Calculated properties

At the r2SCAN+rVV10 level, La2MgN [R3m] (remark: metallic, and in good metals electrons carry most of the heat) shows a K/G of 2.02, a longitudinal wave speed cL of 3.82 km s⁻¹, a transverse acoustic velocity of 2.09 km s⁻¹, an average sound velocity of 2.33 km s⁻¹, a TD of 234 K and an amorphous limit of the lattice thermal conductivity of 0.51 W/mK.